First-principles data

Sn₂Cu₂Sc (I4/mmm, tetragonal) by r2SCAN meta-GGA → average Sc Bader charge 1.51 e, average Cu Bader charge -0.18 e, average Sn Bader charge -0.58 e
Ba4ScPu3O12 (C2/m) by r²SCAN+U → average Ba Bader charge 1.58 e, average Sc Bader charge 2.11 e, average Pu Bader charge 2.44 e, average O Bader charge -1.31 e
Al₄AuRhSr₂ (Amm2, orthorhombic) by r2SCAN meta-GGA → average Sr Bader charge 1.35 e, average Rh Bader charge -3.61 e, average Au Bader charge -3.18 e, average Al Bader charge 1.02 e
BiY₂As (R3̄m, rhombohedral) by r²SCAN+rVV10 → average Y Bader charge 1.76 e, average Bi Bader charge -1.63 e, average As Bader charge -1.88 e
Mg2Zn2Ga (Immm) by r2SCAN meta-GGA → average Mg Bader charge 1.51 e, average Zn Bader charge -1.07 e, average Ga Bader charge -0.90 e
CrLiNa₂F₆ (P2₁/c, monoclinic) by r²SCAN+U → average Na Bader charge 0.91 e, average Li Bader charge 0.92 e, average Cr Bader charge 2.04 e, average F Bader charge -0.80 e
CeHfV2O6 (P1) by r²SCAN+U → average Ce Bader charge 2.11 e, average Hf Bader charge 2.66 e, average V Bader charge 1.74 e, average O Bader charge -1.37 e
LaICl₂ (P2₁/m, monoclinic) by r²SCAN+rVV10 → average La Bader charge 2.05 e, average I Bader charge -0.60 e, average Cl Bader charge -0.73 e
Nb₃PaK₄O₁₂ (Im3̄m, cubic) by r2SCAN meta-GGA → average K Bader charge 0.84 e, average Pa Bader charge 2.98 e, average Nb Bader charge 2.88 e, average O Bader charge -1.25 e
Al₄CuPtSc₂ (Amm2, orthorhombic) by r2SCAN meta-GGA → average Sc Bader charge 1.53 e, average Pt Bader charge -4.13 e, average Cu Bader charge -2.63 e, average Al Bader charge 0.92 e
C₆H₄KNO₃ (P2₁/c, monoclinic) by r²SCAN+rVV10 → average K Bader charge 0.89 e, average C Bader charge 0.18 e, average O Bader charge -0.80 e, average N Bader charge 0.22 e, average H Bader charge 0.06 e
ZrGeTe₃Se (Cmc2₁, orthorhombic) by r²SCAN+rVV10 → average Zr Bader charge 1.72 e, average Ge Bader charge 0.43 e, average Te Bader charge -0.47 e, average Se Bader charge -0.72 e
AuSr₃I₃ (P2₁/m, monoclinic) by r²SCAN+rVV10 → average Sr Bader charge 1.43 e, average Au Bader charge -1.84 e, average I Bader charge -0.82 e
Ga₄Pd₂NiLa (R3̄m, rhombohedral) by r2SCAN meta-GGA → average La Bader charge 1.50 e, average Ni Bader charge -0.27 e, average Pd Bader charge -0.88 e, average Ga Bader charge 0.13 e
Rh₅FeZr₆ (Cmmm, orthorhombic) by r2SCAN meta-GGA → average Zr Bader charge 1.52 e, average Fe Bader charge -0.96 e, average Rh Bader charge -1.63 e
LiIn (Fd-3m) by r2SCAN meta-GGA → average Li Bader charge 0.87 e, average In Bader charge -0.87 e